Calculated properties

- YSc3Zn4 in P4/mmm: r2SCAN meta-GGA n(Y 4d) per atom summed over filled states 2.8, centre of gravity of the occupied Y 4d states with respect to the Fermi energy -1.85 eV, n(Sc 3d) per atom summed over filled states 2.1, centre of gravity of the occupied Sc 3d states with respect to the Fermi energy -1.55 eV, n(Zn 3d) per atom summed over filled states 9.9, centre of gravity of the occupied Zn 3d states with respect to the Fermi energy -7.23 eV
- C13H18F3NO4 in P21: r2SCAN+rVV10 n(N 2p) per atom summed over filled states 3.3, N 2p-band center vs. VBM (occupied states) -5.00 eV, n(F 2p) per atom summed over filled states 5.1, F 2p-band center vs. VBM (occupied states) -6.28 eV
- Sr2BiH in P4/nmm: r2SCAN+rVV10 n(Bi 6s) per atom summed over filled states 1.8, Bi 6s-band center vs. VBM (occupied states) -9.70 eV, n(Bi 6p) per atom summed over filled states 4.9, Bi 6p-band center vs. VBM (occupied states) -1.10 eV, n(H 1s) per atom summed over filled states 1.7, H 1s-band center vs. VBM (occupied states) -3.89 eV
- DyZnAl in P6_3/mmc: r2SCAN meta-GGA n(Dy 5d) per atom summed over filled states 2.4, centre of gravity of the occupied Dy 5d states with respect to the Fermi energy -1.95 eV, n(Zn 3d) per atom summed over filled states 9.9, centre of gravity of the occupied Zn 3d states with respect to the Fermi energy -7.31 eV, n(Al 3p) per atom summed over filled states 2.8, centre of gravity of the occupied Al 3p states with respect to the Fermi energy -2.05 eV
- Y2AuAl6Si4 in R-3m: r2SCAN meta-GGA n(Si 3p) per atom summed over filled states 3.2, centre of gravity of the occupied Si 3p states with respect to the Fermi energy -3.48 eV
- GdC6N9 in Cmcm: r2SCAN meta-GGA n(N 2p) per atom summed over filled states 3.7, N 2p-band center vs. VBM (occupied states) -3.48 eV
- Ba2Ca3Al5Sn in P-6m2: r2SCAN meta-GGA n(Sn 5p) per atom summed over filled states 4.2, centre of gravity of the occupied Sn 5p states with respect to the Fermi energy -1.32 eV
- V2WCr in F-43m: r2SCAN meta-GGA n(V 3d) per atom summed over filled states 3.9, centre of gravity of the occupied V 3d states with respect to the Fermi energy -1.51 eV, n(W 5d) per atom summed over filled states 5.1, centre of gravity of the occupied W 5d states with respect to the Fermi energy -2.38 eV, n(Cr 3d) per atom summed over filled states 5.2, centre of gravity of the occupied Cr 3d states with respect to the Fermi energy -1.70 eV